Simulation summary

| formula | symmetry | method | result |
|---|---|---|---|
| Co1 Fe1 | R-3m | DFT (PBEsol) | volume of the conventional unit cell (hexagonal axes, Z = 3) 64.43 Å³ |
| Ni1 Ti3 | Pm-3m | DFT (PBEsol) | volume of the conventional unit cell 58.54 Å³; number of formula units Z 1 |
| Fe6 Ga1 Ge1 | P-6m2 | DFT (r2SCAN) | cell volume (Z = 1) 97.44 Å³; volume per atom 12.18 Å³ |
| Co1 La1 P1 | I4_1md | hybrid DFT (HSE06) | conventional cell volume 222.4 Å³; number of formula units Z 4 |
| Hf2 O3 | C2/m | DFT (r2SCAN) | cell volume 257.3 Å³; number of formula units Z 4 |
| Lu1 P1 Te1 Zn1 | R-3m | rev-vdW-DF2 | volume of the unit cell (hexagonal axes, Z = 6) 580.3 Å³; volume per atom 24.18 Å³ |
| Ba1 F6 Sn1 | R-3m | DFT (r2SCAN) | unit cell volume (hexagonal axes) 363.1 Å³; number of atoms in the cell 24 |
| wurtzite CuCl | P63mc | optB88-vdW | conventional cell volume (Z = 2) 79.88 Å³ |
| K1 Na2 O4 P1 | I-42m | DFT (PBEsol) | conventional cell volume (Z = 2) 223.2 Å³ |
| Bi1 Ca1 Li1 | P-62m | DFT (PBE) | unit-cell volume (Z = 3) 241.0 Å³; volume per atom 26.78 Å³ |
| SrCaPd2Zn | Imm2 | hybrid DFT (HSE06) | volume of the unit cell (Z = 2) 231.4 Å³; volume per atom 23.14 Å³ |
| Al3 Ir1 Ni1 Rh1 | P3m1 | DFT (PBEsol) | cell volume V 77.33 Å³; number of formula units Z 1 |
| GaAlAs2 | P3m1 | AM05 | unit cell volume 91.55 Å³; number of formula units Z 1 |
| Os1 Ru1 Si1 Zr1 | P4/nmm | DFT (r2SCAN) | unit cell volume (Z = 2) 119.1 Å³; volume per atom 14.89 Å³ |
| Nb6 Ta1 | I4/mmm | mBEEF | conventional cell volume 244.9 Å³; number of formula units Z 2 |
| Ga2 Ir2 Sc1 | I4/mmm | DFT (r2SCAN) | cell volume 169.2 Å³; number of atoms in the cell 10; volume per atom 16.92 Å³ |
| Hf3N3SeCl | R-3m | r²SCAN+rVV10 | volume of the conventional unit cell (hexagonal axes, Z = 6) 749.3 Å³ |
| Co1 Pd1 Sn6 | R-3 | DFT (PBEsol) | volume of the unit cell (hexagonal axes) 556.2 Å³; number of formula units Z 3 |
| Ag1 Zr5 | P4/mmm | DFT (r2SCAN) | volume of the unit cell (Z = 1) 133.4 Å³ |
| Pt12 Zr1 | I4/mmm | DFT (r2SCAN) | unit cell volume 434.2 Å³; number of atoms in the cell 26 |
| Ba3 Hf1 O9 Sb2 | P3m1 | DFT (r2SCAN) | volume of the unit cell (15 atoms) 226.8 Å³ |
| Se5 Zr3 | P-1 | r²SCAN+rVV10 | unit-cell volume (32 atoms) 771.2 Å³ |
| Sr2ZrTiO6 | Fm-3m | DFT (PBEsol) | conventional cell volume (40 atoms) 516.6 Å³; volume per atom 12.92 Å³ |
| Cl5 K2 Pt1 | P4/mmm | HSEsol | volume of the conventional unit cell (Z = 2) 459.5 Å³; volume per atom 28.72 Å³ |